Computed values

[HSE06] BiSbSe3 [P2_1/m]: calculated electronic band gap = 0.97 eV
[r2SCAN with the coupling to phonons] Ba3Pd6In5 [Immm]: linear specific heat coefficient γ_el (r2SCAN, incl. any SOC correction) = 27.27 mJ/(mol K²)
[r2SCAN] Ti3Co2Al [P4/mmm]: volume = 14.3 Å³/atom
[r2SCAN+rVV10] Ta2GaC(0001)/MgGeN2(010) (remark: this method failed a lab check: work of separation): W_sep = 3.34 J m-2
[HSE06] ZnCoCl4 [C222_1]: calculated electronic band gap = 4.49 eV
[r2SCAN] CaBiO3 [R3]: elastic tensor component C11 = 195 GPa, elastic tensor component C12 = 105 GPa, elastic tensor component C13 = 62.9 GPa, elastic tensor component C33 = 127 GPa, elastic tensor component C44 = 50.3 GPa, elastic tensor component C14 = 0.6 GPa
[r2SCAN with spin–orbit coupling] GaSnF5 [C2/c], holes: thermoelectric power at room temperature and a carrier density of 1e+18 cm⁻³ = 771 μV K⁻¹, thermoelectric power at room temperature and a carrier density of 1e+19 cm⁻³ = 573 μV K⁻¹, thermoelectric power at room temperature and a carrier density of 1e+20 cm⁻³ = 374 μV K⁻¹, thermoelectric power at room temperature and a carrier density of 1e+21 cm⁻³ = 171 μV K⁻¹
[PBEsol] Lu3Rh2In3 [P-62m], partner: Mg(0001), face: (1 0 0): PBEsol work of adhesion W_ad of the interface with Mg(0001) = 1.78 J m-2, W_ad/W_coh with Mg(0001) (PBEsol) = 1.414
[HSE06] Na3CePu3S8 [R-3m]: calculated minimum direct band gap = 1.38 eV
[r2SCAN] Sc3Pd2Ga7 [Cmmm]: formation energy = -0.63 eV/atom
[r2SCAN+rVV10] Ba3SnN [P6_3/mmc]: elastic tensor component C11 = 44.9 GPa, elastic tensor component C12 = 19.0 GPa, elastic tensor component C13 = 8.2 GPa, elastic tensor component C33 = 71.0 GPa, elastic tensor component C44 = 3.5 GPa
[HSE06] K3Pu2Cl8 [Cmmm]: calculated energy gap for one spin direction = 5.79 eV
[HSE06] LiTl2VCl6 [C2/m]: maximum absolute local magnetic moment on V (atomic-sphere integration) = 1.74 μ_B
[r2SCAN with HSE06 band edges] NbO/AlN(10-10) stack (remark: this method failed its lab check): electron barrier height = 2.48 eV, hole barrier height = 3.13 eV
[r2SCAN] pyrite-type FeSe2: shear modulus G = 108 GPa, E = 251 GPa, Poisson ratio = 0.16, mass density = 7.39 g cm⁻³, bulk modulus = 124 GPa, A^U = 0.20 [experiment: density = 7.34 g/cm³ (dzharkenite, pyrite type, from X-ray cell); FeSe2 (marcasite type (ferroselite), Pnnm): bulk modulus = 121.6 GPa (single crystal, 298 K, second-order Birch-Murnaghan fit to 46 GPa, X-ray diffraction under pressure)]
[HSE06] TiRuRhAl [F-43m], (110) plane strained biaxially by +2.4%, remaining dimensions unchanged (remark: doubtful): calculated electronic band gap = 0.34 eV
[r2SCAN+rVV10] amorphous Al76Hf15Si9 oxide (remark: a learned potential made the glass): harmonic lattice specific heat C_V at 100 K = 0.175 J/g·K, harmonic lattice specific heat C_V at 150 K = 0.298 J/g·K, harmonic lattice specific heat C_V at 200 K = 0.407 J/g·K, harmonic lattice specific heat C_V at 250 K = 0.496 J/g·K, harmonic lattice specific heat C_V at room temperature = 0.566 J/g·K, harmonic lattice specific heat C_V at 400 K = 0.662 J/g·K
[r2SCAN] SrMg2Pt [Cmcm]: root-mean-square displacement of strontium atoms along a at 298 K = 0.112 Å, rms displacement u_rms of Sr along [010] at T = 298 K = 0.103 Å, rms displacement of Sr along c at 298 K = 0.119 Å, root-mean-square displacement of magnesium atoms along a at 298 K = 0.105 Å, rms displacement u_rms of Mg along [010] at T = 298 K = 0.123 Å, rms displacement of Mg along c at 298 K = 0.103 Å
[r2SCAN] Y2Fe2Ni15 [R-3m]: site-projected magnetic moment of Y = -0.11 μ_B, site-projected magnetic moment of Fe = 2.99 μ_B
[r2SCAN] Ir8As23Se [Pm]: maximum local magnetic moment = 0.20 μ_B, magnetic polarization J = 0.00 T, E(lowest non-FM order) − E(FM) = -5 meV per magnetic atom
[r2SCAN] TiCuAuAl [F-43m], 197Au Mössbauer spectrum: quadrupolar splitting for Au = 0.00 mm/s
[r2SCAN] Ca2FeRh2 [Immm]: V_zz(Rh) = -8.66 ×10²¹ V/m², Rh quadrupolar asymmetry parameter η_Q = 0.50
[r2SCAN] Sr2Ca6PtAg [Fm-3m]: real part of the relative permittivity at 633 nm = -7.5, imaginary part of the dielectric function at 633 nm = 7.8
[r2SCAN+rVV10] CrTa4NbGe6 [P2/m]: formation energy = 0.04 eV/atom